Computed values

According to r²SCAN+rVV10, TiN(001) on Sn-ended SrSnO3(010) (orthorhombic perovskite structure) (remark: this method failed its lab check) has an interfacial cleavage energy of 2.42 J/m2 and an interfacial work of adhesion (bounded above by 2γ of the metal) of 2.42 J/m2. According to r²SCAN+rVV10, a tetragonal ZrSiS(001)/hexagonal SrAg<sub>5</sub>(10-10) junction has a work of separation (WoS) of 1.15 J/m2, a shortest nearest-neighbour distance across the interface of 2.79 angstrom and a ΔΦ (ZrSiS relative to SrAg<sub>5</sub>) of 1.71 eV.